1. Rb2K2OI2 (I4/mmm), point defect V_{O}, Δμ at the growth limit of lowest defect ΔH_f: r2SCAN+rVV10 with HSE06 band edges (remark: further charges may be stable) defect formation energy of the +2 charge state for E_F at the valence band edge -1.60 eV, defect formation energy of the +1 charge state for E_F at the valence band edge -1.15 eV, defect formation energy of the 0 charge state for E_F at the valence band edge 1.00 eV
2. CsHfZrTi4GaSi9Te2 (Pm): r2SCAN+rVV10 mass density 5.71 g/cm³, energy relative to competing phases 53 meV atom⁻¹, E_coh 5.14 eV atom⁻¹, density of states at the Fermi energy 0.20 per eV per atom
3. Lu-Ru-In compound LuRuIn5 (P4/mmm): r²SCAN phonon-induced electrical resistivity parallel to the basal plane at 300 K 20.14 μΩ cm, phonon-limited resistivity along the c axis at 300 K 23.32 μΩ cm, λ 0.336, electronic MFP λ_e (T = 300 K) 8.592 nm
4. LaPS4 (I4_1/acd), temperature: 600 K: r2SCAN+rVV10 lattice thermal conductivity 1.2 W/mK, isotopically pure lattice thermal conductivity 1.2 W/mK, lattice thermal conductivity κ_L for 100 nm grains 0.89 W/mK, phonon thermal diffusivity D_ph 0.76 mm²/s, volumetric heat capacity at constant volume 1.61 MJ/(m³ K), heat-capacity-weighted anharmonic phonon linewidth as a percentage of frequency 4.2
5. scandium chromium nitride ScCrN2 (R-3m): r2SCAN shifted to the HSE06 gap RI (long-wavelength limit) 3.14, electronic dielectric constant 9.86, n at 589 nm 3.52, Δn(λ → ∞) 0.048, birefringence (λ = 589 nm) 0.110, energy at which direct absorption first reaches 1 per micrometre 2.51 eV
6. film of cubic TiN (100) on tetragonal AlInAs2 (001) [zincblende (100)]: r2SCAN+rVV10 (remark: this method failed a lab check: work of separation) work of separation (WoS) 1.04 J/m²
7. strontium copper sulfide SrCuS2 (Cmcm): r²SCAN stiffness matrix element C11 66.1 GPa, stiffness matrix element C12 23.0 GPa, stiffness matrix element C13 17.4 GPa, stiffness matrix element C22 142 GPa, stiffness matrix element C23 46.1 GPa, stiffness matrix element C33 130 GPa
8. titanium vanadium iridium oxide TiVIr2O8 (Immm): PBEsol+U N(E) within ~0.4 eV of E_F 0.377 states/eV per atom, spin polarization near the Fermi level -1.27 %, largest local magnetic moment (spin contribution) 1.119 μB
9. film of cubic Ir3Ge7 (100) on orthorhombic ZrSi (010): r2SCAN+rVV10 work of separation (WoS) 2.17 J/m², shortest interatomic distance across the interface 2.39 Å, contact potential difference Φ(film) − Φ(substrate) 0.11 eV
10. cerium iron germanide CeFeGe3 (I4mm): r²SCAN (remark: without LO-TO splitting) highest optical phonon frequency at Γ 306 cm-1
11. HfPd7P2 (I4/mmm): r²SCAN stiffness matrix element C11 246 GPa, stiffness matrix element C12 159 GPa, stiffness matrix element C13 136 GPa, stiffness matrix element C33 276 GPa, stiffness matrix element C44 63.0 GPa, stiffness matrix element C66 64.3 GPa
12. pyrite FeS2: HSEsol lattice constant a 5.353 Å [expt.: a = 5.41 Å (pyrite)]
13. K4VP2S9 (Pna2_1): r2SCAN+rVV10 stiffness matrix element C11 41.0 GPa, stiffness matrix element C12 10.2 GPa, stiffness matrix element C13 19.4 GPa, stiffness matrix element C22 46.4 GPa, stiffness matrix element C23 9.9 GPa, stiffness matrix element C33 35.3 GPa
14. Ti2SiO6 (P-31m): rigid-ion Morse (force field) atomic volume 9.6 A^3/atom
15. lithium niobium oxide LiNb4O6 (Pmmm), neutral point defect V_{Nb} (site 1 of 3), 33-atom cell, chemical potentials of the pure elements: HSE06 (remark: doubtful: it includes the strain energy of another functional's geometry) formation energy 3.20 eV
16. ScGa(BO3)2 (R-3): r²SCAN atomic volume 9.3 A^3/atom
17. FeIrBr6 (P-31c): r2SCAN + spin-orbit coupling orbital contribution to the Fe magnetic moment with spins oriented along the c axis 0.099 μB, orbital contribution to the Ir magnetic moment with spins oriented along the c axis 0.033 μB, m_orb(Fe) for M ∥ [1 −1 0] 0.102 μB, m_orb(Ir) for M ∥ [1 −1 0] 0.020 μB
18. V-Pd-Ag compound VPd12Ag3 (P4/mmm): r²SCAN atomic volume 15.2 A^3/atom
19. film of trigonal Ta2C (10-10) on hexagonal V2AlC (10-10): r2SCAN+rVV10 work of separation (WoS) 3.66 J/m², shortest interatomic distance across the interface 1.93 Å, contact potential difference Φ(film) − Φ(substrate) 0.95 eV
20. bixbyite In2O3, Zn_{In}-V_{In} associate: HSE06 (remark: the host may rearrange around Zn_In–v_In(0)) net magnetic moment of the defect with charge 0 2 μB
21. stannite Cu2HgSiTe4: HSEsol ΔE_f -0.23 eV atom⁻¹
22. Sr-In-Ga compound Sr5In4Ga (P4/mmm): r²SCAN ħω_p (intraband, unscreened) 5.43 eV, minimum Drude plasma frequency over polarization directions 5.32 eV, lowest plasmon frequency 10.15 eV, negative of the ratio of the real to the imaginary part of the permittivity at 633 nm 0.98, solar absorptance of an opaque sample 33 %, VLT (10 nm film) 39 %
23. barium strontium tin sulfide BaSrSnS4 (P2_1/m): HSE06 average distance from Sn to its 4 nearest neighbors 2.373 Å
24. gold antimonide Au2Sb3 (R-3m): r2SCAN+rVV10 calculated E_g (with SOC) 0.00 eV
25. strontium copper thorium selenide Sr2Cu2ThSe5 (C2/m): r2SCAN+rVV10 atomic volume 24.7 A^3/atom
26. CaCo2O4 (Pnma): GW (G₀W₀@r2SCAN) quasiparticle weight at the valence band maximum 0.66, quasiparticle residue at the bottom of the conduction band 0.67
27. C16H17CuNO4S (P-1): r2SCAN+rVV10 ΔE_f -0.24 eV atom⁻¹
28. film of cubic YPd3 (110) on orthorhombic MoO3 (100): r2SCAN+rVV10 shortest interatomic distance across the interface 2.14 Å, interface dipole Δ -3.37 eV
29. rubidium mercury palladium chloride Rb2Hg2PdCl8 (C2/m): r2SCAN+rVV10 E above hull 0.0 meV atom⁻¹, E_coh 2.71 eV atom⁻¹, mass density 4.58 g/cm³, spin-orbit-corrected formation energy per atom -1.314 eV atom⁻¹
30. lanthanum bismuth oxide La2BiO2 (I4/mmm): r2SCAN+rVV10 modulus of elasticity in shear 34 GPa, Young's modulus E 87 GPa
31. Li2Ag(CO3)2 (P-1): r²SCAN atomic volume 10.8 A^3/atom
32. Tb3Ir3Ga8 (Immm): r²SCAN imaginary dielectric function ε_2 (interband only) at 0.5 eV 52, imaginary dielectric function ε_2 (interband only) at 0.75 eV 33, imaginary dielectric function ε_2 (interband only) at 1 eV 34, imaginary dielectric function ε_2 (interband only) at 1.25 eV 25, imaginary dielectric function ε_2 (interband only) at 1.5 eV 20, imaginary dielectric function ε_2 (interband only) at 2 eV 20